## LaNb3O9 [P21/m]
DFT (r2SCAN) results
energy of formation: -3.1 eV per atom

## Na3TlF7 [Cm]
DFT (r2SCAN) results
energy of formation: -2.3 eV per atom

## ordered Hf0.5Zr0.5PtSn [Pm]
DFT (r2SCAN) results
energy of formation: -1.1 eV per atom